We ran DFT-r2SCAN on MgBeTe2 in I-42d and found that its electronic permittivity by r2SCAN is 6.04.